First-principles data

Formula & Symmetry & System & measured & Theory & Result \\
\hline
NaBiMnF6 & P-31c & - & - & r2SCAN+U & absolute local spin moment on Mn including SOC 4.26 μ_B \\
Ti2AlC MAX phase & No. 194 & - & bulk modulus 144 GPa (MAX phase) & DFT-r2SCAN & K0 148 GPa \\
Y7Ni2S2 & Imm2 & - & - & DFT-r2SCAN & second-order elastic constant C44 27.2 GPa; second-order elastic constant C55 40.9 GPa; second-order elastic constant C66 41.4 GPa \\
rhombohedral Fe7Co & No. 166 & (10-11)-oriented surface, half a layer of Fe termination above Fe, Fe, Fe and Co & - & DFT-r2SCAN & Fe magnetic moment (topmost sites, within atomic spheres) 3.08 μ_B; Co magnetic moment (topmost sites, within atomic spheres) 1.96 μ_B \\
tetragonal URh2Si2 & No. 139 & biaxially strained by +2.4% in the (110) plane & unstrained URh2Si2 (ThCr2Si2 type, I4/mmm): ordered moment 1.95 μB (for U) & DFT-HSE06 & density of electronic states g(E) within roughly 0.4 eV on either side of the Fermi level 0.298 states/eV per atom; largest atomic spin magnetic moment 2.206 μ_B \\
monoclinic ZrAtBr3 & No. 9 & - & - & r2SCAN+rVV10 & calculated minimum direct band gap 2.14 eV; calculated fundamental gap including spin–orbit effects 1.58 eV; calculated direct band gap with SOC 1.61 eV \\
triclinic Ba2Sr8Ni & No. 2 & - & - & DFT-r2SCAN & magnitude of e²qQ/h at the Ni site 2.48 MHz; highest nuclear quadrupole resonance frequency of nickel 1.26 MHz \\
trigonal Pd2Ga3 & No. 164 & - & - & MACE-MPA-0 (machine-learned potential) & elastic constant C44 27.69 GPa; Voigt-Reuss-Hill Poisson ratio ν_VRH 0.354; isotropic aggregate VP 4.177 km s⁻¹; aggregate shear-wave velocity VS 1.984 km s⁻¹; Debye temperature ΘD from the average sound velocity 259.8 K \\